DFT results

Sc₇V₉O₂₄ [No. 1], (1 0 1̄) surface plane, top layer O, then VO, from the bulk band edges by r2SCAN+U => surface ionization energy 4.08 eV
BaY₂ZnO₅ [No. 62], (0 0 1) surface plane, top layer BaO, then Y, from the bulk band edges by HSE06 => surface ionization energy 4.56 eV
BaY₂PtO₅ [No. 127], (0 0 1) surface plane, top layer a half layer of O, then BaPt, from the bulk band edges by HSE06 => surface ionization energy 5.29 eV
CaBe₂N₂ [No. 140], (0 0 1) surface plane by r²SCAN => surface ionization energy 2.02 eV
CaY₂O₄ [No. 227], (1 1 1) surface plane, top layer a half layer of Y, then Ca, from the bulk band edges by HSE06 => surface ionization energy 4.07 eV
Mn5O8 [P4332], (110) surface by r2SCAN+U => surface ionization energy 6.60 eV
Ag2S [Cmcm], (102) surface, ending in Ag2S over Ag2S, from the bulk band edges by r²SCAN => surface ionization energy 5.72 eV
anti-bixbyite Mg₃P₂, (1 1 1) surface plane, top layer 3 Mg, then 3 Mg and 3 Mg, from the bulk band edges by HSE06 => surface ionization energy 4.64 eV